When AgCuAl₂S₄ in I4̄ is calculated with HSE06, the unit-cell volume (16 atoms) is 320.0 Å³.
When Pr2BiN in P4/nmm is calculated with r²SCAN, the unit-cell volume (Z = 2) is 216.1 Å³.